DFT results

* Nb3CrC4 in Pm-3m, #221: DFT (PBEsol) unit cell volume 84.44 Å³, number of formula units Z 1, volume per atom 10.55 Å³
* ordered Mg0.5Zn0.5O in Pmmn, #59: DFT (PBEsol) unit cell volume 76.37 Å³, number of atoms in the cell 8